Task: estimate the r²SCAN + SOC result for strontium tin oxide (Sr4Sn4O11) (space group Pm, No. 6) (remark: The undoped crystal's own electrons and holes change the coefficient by 10 μV/K or more up to 10¹⁹ per cm³ at 600 K and up to 10²⁰ at 900 K, and the second set's often at heavier doping and lower temperature too. Those values, of which some even have their sign reversed, hang on the gap, and on giving electrons and holes the same relaxation time. r2SCAN usually makes a gap too narrow. HSE06 gives these bands a gap of 0.64 eV).
Answer: intrinsic S(300 K) along the σ_max axis -584 uV/K, intrinsic S(600 K) along the σ_max axis -362 uV/K, intrinsic S(900 K) along the σ_max axis -288 uV/K, Seebeck coefficient S of the undoped material at room temperature along the axis of second-highest conductivity -74 uV/K, Seebeck coefficient S of the undoped material at 600 K along the axis of second-highest conductivity -38 uV/K and Seebeck coefficient S of the undoped material at 900 K along the axis of second-highest conductivity -31 uV/K

Q: What does HSE give for Cu on Si's site in Cu2SiS3 (space group Cmc21)?
A: The trap level Et − Ev (0/-1) is 0.30 eV, the trap depth Ec − Et (0/-1) is 2.16 eV, the trap level Et − Ev (-1/-2) is 0.84 eV, the trap depth Ec − Et (-1/-2) is 1.62 eV, the trap level Et − Ev (-2/-3) is 2.00 eV and the trap depth Ec − Et (-2/-3) is 0.46 eV.

Task: estimate the HSE result for silver chromium fluoride (AgCr2F7) (space group P-1, No. 2).
Answer: calculated bandgap 2.96 eV

Task: estimate the r²SCAN with HSE06 band edges result for an Al-site vacancy (VAl) in Al2GeSe (space group I-42d, No. 122).
Answer: ZPL (e⁻ capture at q = 0) 1.08 eV, relaxation energy for electron capture in charge state 0 0.71 eV, ⟨ħω⟩ (e⁻ capture, initial q = 0) 15 meV, lower limit of the Huang-Rhys parameter for electron capture at q = 0 46.2 and classical electron capture barrier ΔEb (initial charge 0) 0.05 eV

Q: What does r²SCAN give for In8GaSn2 intermetallic (space group Immm, No. 71)?
A: The average volume of indium atoms by Bader partitioning is 26.5 Å^3, the average volume of gallium atoms by Bader partitioning is 22.2 Å^3 and the average volume of tin atoms by Bader partitioning is 29.5 Å^3.

Task: estimate the r²SCAN+rVV10 result for orthorhombic Sb2Se3(100) with a cubic InP(110) overlayer.
Answer: interface separation energy 0.36 J/m², shortest interatomic distance across the interface 2.84 Å and interface dipole potential 0.75 eV

Q: What does r²SCAN give for YZnPO (space group P4/nmm)?
A: The calculated bandgap is 1.62 eV.

Q: What does r²SCAN+rVV10 give for cubic PbSe(100) with a cubic SrTiO3(100) overlayer?
A: The interface separation energy is 0.56 J/m², the shortest interatomic distance across the interface is 2.72 Å and the interface dipole potential is 0.01 eV.

Q: What does r²SCAN+U give for BaMn3Ti18O38 (space group R-3)?
A: The calculated bandgap is 0.48 eV.

Task: estimate the r²SCAN+rVV10 result for the Y2SiO5(001)/Ni(111) interface (remark: this method failed a lab check: a work of adhesion's change between two substrates).
Answer: work of interfacial separation per unit area 1.16 J/m², work of adhesion (capped at twice the metal surface energy) 1.16 J/m² and contact angle 122 deg

Task: estimate the r²SCAN result for RaAl(BO3)F2 (space group P-62c).
Answer: ΔE_hull 0.0 meV atom⁻¹, cohesive energy 6.12 eV atom⁻¹, mass density 5.68 g/cm3 and E_form (SOC) -3.422 eV atom⁻¹

Q: What does r²SCAN give for HfZr2NiAg2Al3 (space group Amm2, No. 38)?
A: The DOS at the Fermi level (SOC included) is 0.43 per eV per atom.

Q: What does r²SCAN give for Ru6AlSi5 (space group Immm)?
A: The plasma frequency is 5.82 eV, the RMS Fermi velocity is 10.4 ×10⁵ m/s, the figure of merit ρ0λ is 15.5 ×10⁻¹⁶ Ω m², the min. plasma freq. is 5.69 eV, the max. plasma freq. is 5.89 eV and the best-axis ρλ is 15.2 ×10⁻¹⁶ Ω m².

Task: estimate the r²SCAN result for AlV2O4 (space group I41/amd).
Answer: ⟨μ_spin(V)⟩ including induced moments 2.3 μ_B

Q: What does HSE give for a N-on-Al antisite defect (NAl) in Al11O15N (space group P1, No. 1) (1a position with (x, y, z) = (0.52, 0.24, 0.86)) (remark: further charges may be stable)?
A: The trap level Et − Ev (+2/+1) is 0.29 eV, the trap depth Ec − Et (+2/+1) is 5.66 eV, the trap level Et − Ev (+1/0) is 1.06 eV, the trap depth Ec − Et (+1/0) is 4.89 eV, the trap level Et − Ev (0/-1) is 3.06 eV and the trap depth Ec − Et (0/-1) is 2.89 eV.

Q: What does r²SCAN with HSE06 band edges give for a Dy-site vacancy (VDy) in A-type Dy2O3 (remark: further charges may be stable)?
A: The non-4f unpaired-electron count for net charge +2 is 1, the non-4f unpaired-electron count for net charge +1 is 0.00, the non-4f unpaired-electron count for net charge -1 is 0.00 and the non-4f unpaired-electron count for net charge -3 is 0.00.

Q: What does r²SCAN give for a (111)-oriented surface of rocksalt NbC (space group Fm-3m, No. 225) (terminated by a half layer of Nb over C)?
A: The Δz of surface Nb (positive away from the slab center) is -0.29 Å.

Q: What does MACE-MPA-0 (machine-learned potential) give for LuMn2Sb2 (space group P-3m1)?
A: The lowest zone-centre optic mode frequency (negative when imaginary) is 65.60 cm-1.

Task: estimate the RPA+ on HSE06's orbitals result for P hopping between interstitial positions in zincblende GaSb (charge state -1) (remark: The final single points moved r2SCAN's barrier by +0.25 eV, so it depends on the k-points, or on which electronic state a run finds).
Answer: E_mig for diffusion in three dimensions 0.80 eV

Q: What does r²SCAN give for a (101)-oriented surface of zirconium cobalt germanide (Zr4Co4Ge7) (space group I4/mmm, No. 139) (terminated by Zr2Ge2 over 2 Co)?
A: The workfunction is 3.89 eV.

Q: What does r²SCAN+rVV10 give for ordered Hg0.25Cd0.75Se (space group P-43m, No. 215)?
A: The V/N is 28.5 Å3/atom.

Task: estimate the r²SCAN with HSE06 band edges result for interstitial H in Ca2BiVO6 (space group Cmc21) (in the growth that favours it most) (remark: further charges may be stable).
Answer: formation energy (charge +1, Fermi level at VBM) -1.07 eV and formation energy (charge -1, Fermi level at VBM) 4.70 eV

Q: What does r²SCAN give for Y4IrAg3 intermetallic (space group P4/mmm, No. 123)?
A: The bulk modulus is 84 GPa.

Q: What does r²SCAN give for samarium scandium silicide (SmScSi) (space group I4/mmm, No. 139)?
A: The net magnetic moment excluding 4f moments is 0.96 μB per formula unit, the magnetisation excluding the 4f contribution is 0.16 T and the P(EF) in % without 4f magnetic moments is 42.